Simulation summary

We ran r²SCAN+U, at the ground state's structure on rhombohedral LaYO2F2 (R3m) and found that its estimated E_C − E_5d(Ce³⁺) is 0.47 eV.